Simulation summary

According to r2SCAN+rVV10, AlSn3Sb3 (space group P3m1) has a formation energy of -0.1 eV/atom.